rocksaline MgWN$_{2}$, temperature: 1200, phases: crystal | r2SCAN meta-GGA | V$_{cryst}$ (AIMD, 1200 K): 9.94 Å^3/atom